First-principles data

We ran GFN1-xTB (tight binding) on AlGa3In4N8 in No. 6 and found that its cell volume (16 atoms) is 238.0 Å³.
We ran PET-OMat-S (machine-learned potential) on CS2Sc4Se in No. 139 and found that its volume of the unit cell is 278.7 Å³ and its number of atoms in the cell is 16.
We ran HSE06+D3(BJ) on NbS3TeW in No. 156 and found that its unit cell volume (6 atoms) is 112.7 Å³.
When Cd2Cs2MgSe4 in No. 12 is calculated with r²SCAN+rVV10, the conventional cell volume (18 atoms) is 542.9 Å³.
When TaMo3 in P4/nmm is calculated with PBEsol, the cell volume V (Z = 2) is 126.8 Å³.
When hcp titanium is calculated with optB86b-vdW, the volume of the unit cell (2 atoms) is 33.82 Å³ and the volume per atom is 16.91 Å³.
We ran r²SCAN on Ce2W9O27 in Pmmm and found that its unit cell volume (38 atoms) is 514.5 Å³.
When Ag3Al3Pd in No. 107 is calculated with r²SCAN+D3(BJ), the cell volume (Z = 2) is 217.6 Å³ and the volume per atom is 15.55 Å³.
When Ge3Si2 in R3m is calculated with SevenNet-l3i5 (machine-learned potential), the cell volume (hexagonal axes) is 667.9 Å³, the number of atoms in the cell is 30 and the volume per atom is 22.26 Å³.
We ran BLYP+U on 2-manganese tetraphosphide and found that its unit cell volume (10 atoms) is 163.2 Å³.
We ran PBEsol on O8TiZr3 in No. 10 and found that its cell volume V is 145.3 Å³, its number of formula units Z is 1 and its volume per atom is 12.11 Å³.
We ran r²SCAN on AsCa3N in No. 194 and found that its unit cell volume is 220.0 Å³, its number of formula units Z is 2 and its volume per atom is 22.00 Å³.
When Al4As3Sb in Cm is calculated with PBE, the cell volume V is 403.9 Å³ and the number of atoms in the cell is 16.
We ran MACE-MPA-0 (machine-learned potential) on RbAuO2 in P21/m and found that its cell volume V (8 atoms) is 186.0 Å³ and its volume per atom is 23.25 Å³.
When KPZn in No. 194 is calculated with PBEsol, the unit-cell volume is 142.4 Å³ and the number of formula units Z is 2.
We ran PBEsol on Fe3Pd3Pt2 in No. 47 and found that its cell volume (Z = 1) is 109.6 Å³.